At the HSE06 hybrid DFT level, SrLaAgGe (F-43m) shows a B_0 of 48 GPa.
According to r2SCAN meta-GGA, amorphous GaGeSe (atomic ratio Ga:Ge:Se = 12:24:64) (remark: a learned potential made the glass) has a dielectric constant κ (static) of 9.373.
In the lab, InS (orthorhombic, Pnnm) shows a density of 5.2 g/cm³ (298 K). At the r2SCAN+rVV10 level, InS (indium monosulfide) (P63/mmc) shows a distance to the convex hull of 15 meV/atom, an energy of cohesion of 3.55 eV per atom and a density ρ of 4.64 g/cm³.
According to HSE06 hybrid DFT, Sn3S2I2 (C2/m) has a calculated bandgap energy of 1.39 eV.